First-principles data

Task: estimate the DFT-r2SCAN result for Zr8CoNi3 (P422).
Answer: unit cell volume 219.2 Å³, number of formula units Z 1 and volume per atom 18.27 Å³

Q: What does DFT (LDA) give for MoSb2 (Pnnm)?
A: The unit cell volume is 137.4 Å³ and the number of atoms in the cell is 6.

Q: What does r²SCAN+SOC give for HfS$_2$Sn (R$\bar{3}$m)?
A: The unit cell volume (hexagonal axes, 12 atoms) is 285.3 Å³ and the volume per atom is 23.77 Å³.

Q: What does r²SCAN+rVV10 give for alpha-OSn (P4/nmm)?
A: The unit cell volume (4 atoms) is 68.64 Å³ and the volume per atom is 17.16 Å³.

Task: estimate the DFT-PBEsol result for FeMn$_2$Ti$_3$ (P4/mmm).
Answer: unit cell volume 75.82 Å³ and number of formula units Z 1

Q: What does r²SCAN+rVV10 give for Mn$_3$Si (R$\bar{3}$m)?
A: The unit cell volume (hexagonal axes, 12 atoms) is 142.6 Å³.

Task: estimate the DFT-r2SCAN result for TaVW (P4/nmm).
Answer: unit cell volume (Z = 2) 94.44 Å³

Q: What does PET-MAD-S 1.6 (machine-learned potential) give for Ag$_2$Pd (Immm)?
A: The unit cell volume is 99.08 Å³ and the number of atoms in the cell is 6.

Task: estimate the r²SCAN+rVV10 result for Ca$_2$CuP$_3$Zn$_2$ (P6$_3$/mmc).
Answer: unit cell volume (16 atoms) 296.3 Å³

Task: estimate the MACE-MPA-0 (machine-learned potential) result for AuNiSbSn (P3m1).
Answer: unit cell volume (4 atoms) 82.66 Å³

Q: What does r²SCAN+U give for AgCrF$_6$ (P$\bar{1}$)?
A: The unit cell volume (8 atoms) is 103.2 Å³ and the volume per atom is 12.90 Å³.

Q: What does DFT-r2SCAN give for Cu$_2$PtSc$_6$ (Immm)?
A: The unit cell volume is 707.8 Å³ and the number of formula units Z is 4.

Task: estimate the HSE12s+SOC result for Au$_2$GaY$_3$ (P4/mmm).
Answer: unit cell volume (Z = 1) 138.9 Å³

Task: estimate the DFT-r2SCAN result for N$_2$Sr$_2$Zn (Fmmm).
Answer: unit cell volume 381.4 Å³, number of formula units Z 4 and volume per atom 19.07 Å³

Task: estimate the rSCAN result for MgRh$_2$Si (P4/mmm).
Answer: unit cell volume 55.02 Å³ and number of atoms in the cell 4

Task: estimate the HSE06+D3 result for (NO)(BF4) (P212121).
Answer: unit cell volume (28 atoms) 341.3 Å³

Task: estimate the r²SCAN+rVV10 result for Cl$_{10}$HfW$_3$ (R$\bar{3}$).
Answer: unit cell volume (hexagonal axes) 2398 Å³ and number of atoms in the cell 84

Q: What does DFT (LDA) give for α-NbO$_2$?
A: The unit cell volume is 1119 Å³ and the number of formula units Z is 32.

Q: What does r²SCAN+D3(BJ) give for 6H-CSi (P6$_3$mc)?
A: The unit cell volume is 122.8 Å³ and the number of formula units Z is 6.

Task: estimate the DFT-PBEsol result for NV$_2$Zr (Cmmm).
Answer: unit cell volume 104.3 Å³, number of formula units Z 2 and volume per atom 13.03 Å³

Q: What does PET-MAD-S 1.6 (machine-learned potential) give for VWN2 (Pmm2)?
A: The unit cell volume is 37.63 Å³, the number of formula units Z is 1 and the volume per atom is 9.406 Å³.

Task: estimate the revTPSS result for 1T-PdSe2 (P-3m1).
Answer: unit cell volume (Z = 1) 59.46 Å³

Task: estimate the vdW-DF3-opt2 result for N$_2$PbZr (R$\bar{3}$m).
Answer: unit cell volume (hexagonal axes, Z = 3) 176.9 Å³

Task: estimate the DFT-r2SCAN result for CeN$_2$Sr (R$\bar{3}$m).
Answer: unit cell volume (hexagonal axes, 12 atoms) 205.7 Å³

Task: estimate the PBE+D3 result for Bi$_2$S$_3$ (R$\bar{3}$m).
Answer: unit cell volume (hexagonal axes, 15 atoms) 391.0 Å³

Q: What does DFT-HSE06 give for HfO$_3$Pb (Ima2)?
A: The unit cell volume is 300.7 Å³ and the number of atoms in the cell is 20.

Task: estimate the SevenNet-l3i5 (machine-learned potential) result for H$_4$PdRb$_2$ (P4$_2$/mnm).
Answer: unit cell volume 303.6 Å³ and number of atoms in the cell 14

Q: What does r²SCAN+rVV10 give for Cd$_8$STe$_7$ (F$\bar{4}$3m)?
A: The unit cell volume is 2132 Å³ and the number of atoms in the cell is 64.

Q: What does DFT-r2SCAN give for AuBaCdMg$_2$ (I4mm)?
A: The unit cell volume (Z = 2) is 272.5 Å³ and the volume per atom is 27.25 Å³.

Task: estimate the DFT (LDA) result for Sb$_5$Sn (R32).
Answer: unit cell volume (hexagonal axes) 486.1 Å³ and number of formula units Z 3

Task: estimate the MACE-MPA-0 (machine-learned potential) result for AuCsSe$_3$U (Cmcm).
Answer: unit cell volume 750.9 Å³ and number of atoms in the cell 24

Q: What does MACE-MPA-0 (machine-learned potential) give for O$_6$Sr$_2$TiZr (P4/mmm)?
A: The unit cell volume (10 atoms) is 135.8 Å³.